* Ti2CoPt9 [P4/mmm]: r2SCAN + spin-orbit coupling Ti orbital moment for magnetization along the c axis 0.003 Bohr magnetons, Co orbital moment for magnetization along the c axis 0.054 Bohr magnetons, Ti orbital moment for magnetization along the b axis 0.003 Bohr magnetons, Co orbital moment for magnetization along the b axis 0.078 Bohr magnetons
* BaS₆ [#61]: HSE calculated energy gap 1.91 eV
* ordered Cs₀.₅Li₀.₅CdCl₃ [#15]: r2SCAN+rVV10 nearest-neighbour Li–Cl distance 2.32 Å, nearest-neighbour Cd–Cl distance 2.45 Å, nearest-neighbour Cs–Cl distance 3.39 Å
* Gd₃Si₂O₆Cl₅ [#12]: r²SCAN elastic tensor component C46 0.8 GPa
* VMgO₃ [#63], (010) biaxial strain, ε = -2%: OFR2 power reflection coefficient at 589 nm 15.04 %, refractive index at a wavelength of 589 nm 2.103, absorption index k at 589 nm 0.522, refractive index at a wavelength of 193 nm 2.131, absorption index k at 193 nm 1.000
* MgSnB₂O₆ [#148]: r²SCAN highest infrared-active longitudinal optical mode frequency 1413 cm^-1
* Be₂Cm₂GeO₇ [#113]: r²SCAN effective mass of electrons 0.46 mₑ
* Au₄Pt₂Ca [#139]: r²SCAN resistivity–mean free path product along the worst axis 23.7 ×10⁻¹⁶ Ω m²